{"compound": "Mn3FeSi4", "space_group": "R3, rhombohedral", "method": "r²SCAN", "log moment slope with log volume": 1.16, "hydrostatic bulk modulus [GPa]": 188}
{"compound": "Mn3SbTe3", "space_group": "P6_3/m, hexagonal", "method": "r2SCAN+rVV10", "log moment slope with log volume": 0.47}
{"compound": "ZrFeAl", "space_group": "Imma", "method": "r²SCAN", "log moment slope with log volume": 1.57, "hydrostatic bulk modulus [GPa]": 119}
{"compound": "Bi6Ti3RuO18", "space_group": "P1, triclinic", "method": "r²SCAN", "log moment slope with log volume": -0.43}
{"compound": "Y3ZrS6", "space_group": "R-3", "method": "r²SCAN", "log moment slope with log volume": 0.28, "hydrostatic bulk modulus [GPa]": 70.7}
{"compound": "HfTi3Mn4", "space_group": "P4/mmm, tetragonal", "method": "r²SCAN", "log moment slope with log volume": 1.62}
{"compound": "Ti3VRh2", "space_group": "P4/mmm, tetragonal", "method": "r²SCAN", "log moment slope with log volume": 3.20, "hydrostatic bulk modulus [GPa]": 174}
{"compound": "Nb6Ni7 μ phase", "method": "r²SCAN", "log moment slope with log volume": 3.58, "hydrostatic bulk modulus [GPa]": 210}
{"compound": "Sc6Al2O", "space_group": "Fm-3m", "method": "r²SCAN", "log moment slope with log volume": 1.31, "hydrostatic bulk modulus [GPa]": 83.8}
{"compound": "FePt2", "space_group": "Immm, orthorhombic", "method": "r²SCAN", "log moment slope with log volume": 0.47, "hydrostatic bulk modulus [GPa]": 229}
{"compound": "W3CrB4", "space_group": "Imm2, orthorhombic", "method": "r²SCAN", "log moment slope with log volume": 2.79, "hydrostatic bulk modulus [GPa]": 325}
{"compound": "C15 EuIr2", "method": "r²SCAN", "log moment slope with log volume": 0.20, "hydrostatic bulk modulus [GPa]": 182}
{"compound": "Sr4MnP4", "space_group": "P42/nmc", "method": "r2SCAN+rVV10", "log moment slope with log volume": 0.67, "hydrostatic bulk modulus [GPa]": 51.2}
{"compound": "TiMnPt6", "space_group": "P4/mmm, tetragonal", "method": "r²SCAN", "log moment slope with log volume": 0.40, "hydrostatic bulk modulus [GPa]": 241}
{"compound": "FePt2Ag", "space_group": "P4/mmm, tetragonal", "method": "r²SCAN", "log moment slope with log volume": 0.35, "hydrostatic bulk modulus [GPa]": 180}
{"compound": "BaIr", "space_group": "R-3m", "method": "r2SCAN+rVV10", "log moment slope with log volume": -0.51, "hydrostatic bulk modulus [GPa]": 19.6}
{"compound": "TiTaFe4", "space_group": "P-3m1, trigonal", "method": "r²SCAN", "log moment slope with log volume": 1.30, "hydrostatic bulk modulus [GPa]": 163}
{"compound": "Hf4PdZn3", "space_group": "P4/mmm", "method": "r²SCAN", "log moment slope with log volume": 2.38, "hydrostatic bulk modulus [GPa]": 132}
{"compound": "ScWFe4", "space_group": "F-43m", "method": "r²SCAN", "log moment slope with log volume": 1.31, "hydrostatic bulk modulus [GPa]": 165}
{"compound": "Sr2FeIrO6", "space_group": "P21/c", "method": "r2SCAN+U", "log moment slope with log volume": 0.02, "hydrostatic bulk modulus [GPa]": 175}
{"compound": "ZrAg2", "space_group": "I4/mmm, tetragonal", "method": "r²SCAN", "log moment slope with log volume": 1.03, "hydrostatic bulk modulus [GPa]": 120}
{"compound": "TiPdPtGa", "space_group": "I-4m2, tetragonal", "method": "r²SCAN", "log moment slope with log volume": 0.13}
{"compound": "LaNi4Cu", "space_group": "P-6m2", "method": "r²SCAN", "log moment slope with log volume": 2.28, "hydrostatic bulk modulus [GPa]": 140}
{"compound": "Fe3Ni13", "space_group": "P-6m2", "method": "r²SCAN", "log moment slope with log volume": 0.52, "hydrostatic bulk modulus [GPa]": 212}